| Crystal | Space group | Case | Functional | Remark | Result |
|---|---|---|---|---|---|
| tetragonal NiGeTeO6 | P4_2nm | - | r²SCAN+U | - | mass per unit volume 6.38 g/cm^3; formation energy with respect to competing phases -5 meV atom⁻¹ |
| orthorhombic Cd2MgSe2Te | Immm | cell parameters taken from Pb2MgSe2Te | r2SCAN | - | electronic DOS in a window of about ±0.2 eV centered on the Fermi energy 0.077 states/eV per atom |
| tetragonal Sc2Pd2Bi | P4/mbm | - | r2SCAN | - | second-order elastic constant C11 147 GPa; second-order elastic constant C12 83.2 GPa; second-order elastic constant C13 76.9 GPa; second-order elastic constant C33 141 GPa; second-order elastic constant C44 33.7 GPa; second-order elastic constant C66 31.3 GPa |
| monoclinic CaAg2P | Cm | - | r2SCAN | - | volume 22.3 Å^3/atom |
| CdZn2Te3 | P31m | - | PBEsol | without LO-TO splitting | highest Γ-point phonon frequency 185 1/cm |
| hexagonal-diamond Ge | P63/mmc | N on Ge's site, in the growth that favours it most | r²SCAN with HSE06 band edges | - | E_form at the VBM (q = +1) 3.69 eV; E_form at the VBM (q = 0) 3.47 eV; E_form at the VBM (q = -1) 3.59 eV |
| tetragonal ordered AuMg0.5Zn0.5 | P4/mmm | - | PBEsol | - | volume 16.2 Å^3/atom |
| trigonal Hf2Sn3S4Se6 | P3m1 | - | TASK | - | CBM effective mass 0.53 m_e |
| triclinic Sr(PF6)F | P-1 | - | r2SCAN | - | second-order elastic constant C44 23.7 GPa; second-order elastic constant C55 8.8 GPa; second-order elastic constant C66 15.1 GPa; second-order elastic constant C14 2.9 GPa; second-order elastic constant C15 2.6 GPa; second-order elastic constant C16 3.8 GPa |
| KSmS2 | R-3m | (10-11) surface, ending in half a plane of K over S, from the bulk band edges | r²SCAN+rVV10 | 4f levels left out | conduction band minimum below the vacuum level 2.32 eV |
| tetragonal Ag15InSn4 | P4/mmm | neutral In self-interstitial (In_i), 40 atoms/cell | r²SCAN+SOC | - | electronic DOS in a window of about ±0.4 eV centered on the Fermi energy 0.308 states/eV per atom |
| Mg2MnIn3S8 | C2/m | - | r2SCAN | - | shear modulus μ 26.1 GPa; modulus of elasticity 69.7 GPa; Poisson coefficient 0.34; mass per unit volume 3.83 g/cm^3; K 70.7 GPa; AU 1.5 |
| orthorhombic RuPt | Pmma | - | HSE06 | - | formation energy from the elements 0.15 eV/atom |
| orthorhombic Na3Eu(CO3)3 | Ama2 | - | r2SCAN | - | shear modulus μ 30.7 GPa; modulus of elasticity 78.9 GPa; Poisson coefficient 0.29; mass per unit volume 3.41 g/cm^3; K 59.5 GPa; AU 0.45 |
| monoclinic Ca2Hf3S8 | C2/m | - | r2SCAN | - | specific heat capacity at constant volume cV (T = 298 K) 0.339 kJ/(kg K) |
| monoclinic LiCeBr5 | C2/c | - | r²SCAN+rVV10 | - | average QTAIM charge of Li 0.90 e; average QTAIM charge of Ce 2.06 e; average QTAIM charge of Br -0.59 e |